Formula & Space group & Method & Largest local moment [μ_B] & μ_0M_s [T] & Energy of the lowest non-ferromagnetic order relative to the ferromagnetic state [meV per magnetic atom] & measured \\
\hline
LaVO3 & C2/c & r2SCAN+U+rVV10 & 1.45 & 0.00 & -27 & LaVO3 (phase not stated): ordered moment 1.3 μB (for V, C-type antiferromagnetic phase, approximate) \\